Calculated properties

According to r²SCAN, Ca<sub>2</sub>PtGaO<sub>6</sub> (space group P2<sub>1</sub>/c, monoclinic) (remark: metallic, and in good metals electrons carry most of the heat) has a K/G of 2.38, a longitudinal wave velocity of 6.56 km s⁻¹, a v<sub>t</sub> of 3.40 km s⁻¹, a mean sound velocity v<sub>m</sub> of 3.81 km s⁻¹, a Debye temperature (Θ<sub>D</sub>) of 506 K and a minimum lattice thermal conductivity κ<sub>min</sub> of 1.5 W m⁻¹ K⁻¹.
At the r²SCAN+rVV10 level, Sn(SCN)2 (space group P-1) shows a K/G of 1.91, a longitudinal wave velocity of 3.09 km s⁻¹, a v<sub>t</sub> of 1.71 km s⁻¹, a mean sound velocity v<sub>m</sub> of 1.91 km s⁻¹, a Debye temperature (Θ<sub>D</sub>) of 211 K and a minimum lattice thermal conductivity κ<sub>min</sub> of 0.50 W m⁻¹ K⁻¹.